Formula, System, Method, Energy given off on taking up solid Al [eV per Al atom], Mass that the first step takes up as Al [%]
cubic antiperovskite SnCa₃O, "species: Al, start: crystal", GGA-PBEsol, 0.04, 42.3